Simulation summary

Within r²SCAN+rVV10, orthorhombic ZnGaSnSb3 (space group Imm2) is found to have a rms displacement along one axis at 0 K (Zn) of 0.050 Å, a rms displacement along one axis at 0 K (Ga) of 0.047 Å, a rms displacement along one axis at 0 K (Sn) of 0.041 Å and a rms displacement along one axis at 0 K (Sb) of 0.040 Å. Within r²SCAN + spin-orbit coupling, hole transport in rhombohedral HoAl3(BO3)4 (holmium aluminum borate) (space group R32) (remark: The holes are so heavy that they may hop rather than move in bands, which the calculation assumes) is found to have a Seebeck coefficient at 300 K (doping 1e+18 per cm³) of 808 μV/K, a Seebeck coefficient at 300 K (doping 1e+19 per cm³) of 610 μV/K, a Seebeck coefficient at 300 K (doping 1e+20 per cm³) of 411 μV/K and a Seebeck coefficient at 300 K (doping 1e+21 per cm³) of 210 μV/K. Within r²SCAN with HSE06 band edges, an O-site vacancy in rhombohedral YBiO3 (space group R3c) (in the growth that favours it most) (remark: further charges may be stable) is found to have a formation energy with Fermi level in mid gap of 1.72 eV. monoclinic Y2CuGe2O8 (space group Cm) was studied in r2SCAN, where its net magnetic moment equals 0.00 μB per atom. monoclinic PtCu6Au3 (space group P21/m) was studied in r2SCAN, where its electrons per atom (filled shells, Pt 5d) equals 9.2, its band centre from the Fermi level (filled shells, Pt 5d) equals -3.20 eV, its electrons per atom (filled shells, Cu 3d) equals 9.8, its band centre from the Fermi level (filled shells, Cu 3d) equals -2.58 eV, its electrons per atom (filled shells, Au 5d) equals 9.7 and its band centre from the Fermi level (filled shells, Au 5d) equals -4.90 eV. The (110) surface of TlGaO2 (space group Ima2) was studied in r2SCAN, where its surface ionization energy equals 5.30 eV. Within vdW-DF-cx, trigonal MnV3Se8 (space group P-3m1) is found to have a density of states within about 0.4 eV of the Fermi level of 0.676 states/eV per atom, a spin polarisation near the Fermi level of 39.33 % and a largest spin moment on one atom of 2.974 μB. A neutral Cl vacancy in cubic perovskite TlMnCl3 (space group Pm-3m) (30-atom cell, from the pure elements) was studied in r²SCAN+rVV10, where its formation energy equals 4.46 eV. Si(001) contacted by HfSi, with Al segregation was studied in r²SCAN with HSE06 band edges (remark: this method failed a lab check: a barrier's change on adding atoms), where its electron barrier equals 0.522 eV and its hole barrier equals 0.597 eV. W vacancy in 2H-WSe2 (space group P63/mmc) was studied in HSE06 (remark: another spin is within 0.1 eV), where its net spin moment (charge 0) equals 0 μB, its net spin moment (charge -1) equals 3 μB, its net spin moment (charge -2) equals 2 μB and its net spin moment (charge -3) equals 1 μB. orthorhombic LaCoAl (space group Pbcm) was studied in r2SCAN, where its formation energy equals -0.26 eV per atom. orthorhombic ordered TiI0.5Br0.5Cl (space group Pmn21) was studied in r²SCAN+U+rVV10, where its electron mass (along a) equals 4.2 m_e and its electron mass (along b) equals 6.4 m_e.